HSE06 gives a complex of Hf substituting for Si and a vacancy on the O sublattice in quartz (SiO2) (space group #154) (remark: Hf_Si–v_O(+2) may not be converged) a μ_spin(q = +2) of 0 Bohr magnetons.